DFT results

Compound  Space group  Theory  Maximum local spin magnetic moment μ_spin within a sphere [Bohr magnetons]
Sc6CrRh5  Immm  r²SCAN  3.53